First-principles data

1. Be3GePN5 (No. 1): DFT (r2SCAN) unit-cell volume (Z = 1) 83.40 Å³, volume per atom 8.340 Å³